## ZnGa2SiSb4 [I-4]
HSE06+D3 results
cell volume (Z = 2): 431.5 Å³

## CaCoRuGe2 [I-4m2, tetragonal]
MACE-MPA-0 (machine-learned potential) results
conventional cell volume (Z = 2): 175.9 Å³
volume per atom: 17.59 Å³

## YB3O6 [P1, triclinic]
r²SCAN results
unit cell volume: 167.6 Å³
number of formula units Z: 2

## Ga2Al2PSb3 [R3m, rhombohedral]
GGA-PBEsol results
cell volume (hexagonal axes): 640.9 Å³
number of formula units Z: 3

## InGaAlSb3 [P3m1, trigonal]
r²SCAN results
unit cell volume (Z = 1): 187.1 Å³

## Ta2CoCu [P4/mmm, tetragonal]
GGA-PBEsol results
unit-cell volume (4 atoms): 56.67 Å³
volume per atom: 14.17 Å³

## MoMg6 [Fm-3m, cubic]
PET-OMat-S (machine-learned potential) results
conventional cell volume (Z = 4): 615.7 Å³

## Sc2SeS [R-3m]
DFT-LDA results
volume of the unit cell (hexagonal axes, 12 atoms): 213.7 Å³

## Ca4Zn4Si3Ge [Imm2, orthorhombic]
r²SCAN results
conventional cell volume: 508.4 Å³
number of formula units Z: 2
volume per atom: 21.18 Å³

## Ho4OsZn3 [Cmmm, orthorhombic]
r²SCAN results
cell volume V: 340.3 Å³
number of atoms in the cell: 16

## half-Heusler LiInGe
MACE-MPA-0 (machine-learned potential) results
volume of the unit cell: 258.3 Å³
number of formula units Z: 4
volume per atom: 21.53 Å³

## Ta2Mo2CN [P-3m1, trigonal]
r2SCAN+SOC results
unit cell volume (Z = 1): 78.31 Å³

## CaAuCu [Imm2]
PET-OMAD-S (machine-learned potential) results
conventional cell volume: 235.2 Å³
number of atoms in the cell: 12

## LiNdGeO4 [Pbcn, orthorhombic]
r²SCAN results
volume of the conventional unit cell (Z = 4): 329.6 Å³

## Ba4N4ClF [C2, monoclinic]
r²SCAN results
unit cell volume: 442.2 Å³
number of formula units Z: 2
volume per atom: 22.11 Å³

## Ir3NiSi2 [P-4m2, tetragonal]
DFT-LDA results
unit cell volume (Z = 1): 83.63 Å³
volume per atom: 13.94 Å³

## InGaS2 [P21/m]
GGA-PBEsol results
unit-cell volume: 213.7 Å³
number of formula units Z: 2

## MnFeCoSi [F-43m, cubic]
vdW-DF-cx results
unit cell volume: 170.9 Å³
number of atoms in the cell: 16

## Hf2PtSe6 [R-3, rhombohedral]
HSE06+D3 results
cell volume (hexagonal axes): 662.9 Å³
number of atoms in the cell: 27

## Y2ZnSb4 [P-4m2, tetragonal]
r²SCAN results
conventional cell volume (Z = 1): 184.8 Å³
volume per atom: 26.41 Å³

## BaCu2B2O6 [I4/mcm, tetragonal]
MACE-MPA-0 (machine-learned potential) results
remark: not the ground state
unit cell volume (44 atoms): 652.1 Å³

## Pd8Ga2Ge [C2/m, monoclinic]
r²SCAN results
volume of the unit cell (Z = 2): 333.5 Å³

## In4SnSe4 [Pa-3, cubic]
r²SCAN results
volume of the conventional unit cell (Z = 8): 2152 Å³
volume per atom: 29.89 Å³

## 9R hexagonal perovskite CsCoF3
r2SCAN+U results
unit cell volume (hexagonal axes): 749.7 Å³
number of atoms in the cell: 45